Q: What does r²SCAN with HSE06 band edges give for samarium incorporated on the silver sublattice in monoclinic AgZnGaS3 (silver zinc gallium sulfide) in Cm (in the growth that favours it most) (remark: further charges may be stable)?
A: The formation energy with Fermi level in mid gap is 2.40 eV.

Q: What does r²SCAN with HSE06 band edges give for magnesium-site chromium (Cr_Mg) in AgMgAsO4 in I-4, No. 82 (assuming phase equilibrium with the bulk decomposition products) (remark: further charges may be stable)?
A: The formation energy with Fermi level in mid gap is 1.77 eV.

Task: estimate the r²SCAN with HSE06 band edges result for Br on S's site in FeAsS in P21/c (in the growth that favours it most).
Answer: formation energy with Fermi level in mid gap 2.23 eV

Task: estimate the r²SCAN with HSE06 band edges result for oxygen-site chlorine (Cl_O) in dolomite calcium magnesium carbonate (in the growth limit that most favours this defect).
Answer: formation energy with Fermi level in mid gap 3.26 eV

Task: estimate the r²SCAN with HSE06 band edges result for an aluminum monovacancy (V_Al) in Al2(CN2)3 in R-3c, No. 167 (assuming phase equilibrium with the bulk decomposition products).
Answer: formation energy with Fermi level in mid gap 4.53 eV

Task: estimate the r²SCAN with HSE06 band edges result for Ga vacancy in ZnGaON in Pca21 (in equilibrium with the phases into which the crystal would decompose) (remark: further charges may be stable).
Answer: formation energy with Fermi level in mid gap 6.55 eV

Task: estimate the r²SCAN with HSE06 band edges result for a barium self-interstitial (Ba_i) in orthorhombic BaCu2Se2 (in the growth limit that most favours this defect) (remark: further charges may be stable).
Answer: formation energy with Fermi level in mid gap 6.11 eV

Task: estimate the r²SCAN with HSE06 band edges result for antisite beryllium on the magnesium sublattice (Be_Mg) in MgBeS2 in I-42d, No. 122 (in the growth limit that most favours this defect).
Answer: formation energy with Fermi level in mid gap 0.30 eV